First-principles data

Task: estimate the r2SCAN+U result for CoKO2 [P4/nmm].
Answer: computed band-gap energy 1.87 eV

Q: What does hybrid DFT (HSE06) give for NaGeCl3 [R3c]?
A: The computed minimum direct band gap is 4.40 eV.

Task: estimate the DFT-PBEsol result for beta-cristobalite SiO2 [I-42d] (remark: doubtful).
Answer: computed band-gap energy 5.80 eV
In experiments on SiO2 (amorphous, fused silica), the band gap is 9.0 eV (298 K).

Q: What does DFT-PBE give for MgPt [P-6m2] (on the lattice of LiPt)?
A: The N(E) within ~0.2 eV of E_F is 0.465 states/eV per atom and the average v_F is 7.996 10⁵ m/s.

Task: estimate the DFT (r2SCAN) result for AlAuMnLi [F-43m].
Answer: signed distance to the hull of all other phases (positive above) 9 meV atom⁻¹ and density of states at the Fermi level 0.16 per eV per atom

Q: What does DFT (r2SCAN) give for Pb3Mg5Ba [Cmcm]?
A: The computed band-gap energy is 0.00 eV.

Q: What does r2SCAN+rVV10 give for Sn2PbRa2S5 [P-1]?
A: The relative mass loss Δm/m_0 for the first S removal step is 6.1 %.

Task: estimate the DFT (r2SCAN) result for SnCuAg [R3m].
Answer: computed band-gap energy 0.00 eV

Q: What does DFT (r2SCAN) give for Ag2NaHS2 [P3m1]?
A: The volume is 18.4 Å³ per atom.

Task: estimate the DFT-PBE result for Pb3IF5 [P4/n].
Answer: density 7.46 g/cm3, signed distance to the hull of all other phases (positive above) 48 meV atom⁻¹ and cohesion energy 3.81 eV atom⁻¹

Task: estimate the DFT (r2SCAN) result for Sc2FeRu [I4/mmm].
Answer: density 6.07 g/cm3, cohesion energy 5.01 eV atom⁻¹ and density of states at the Fermi level 0.491 per eV per atom

Task: estimate the r2SCAN, for the best-conducting or the mean polarisation result for Al6SrSi4 [R-3c].
Answer: energy of the first plasmon for the polarisation of highest conductivity or averaged over polarisations 15.34 eV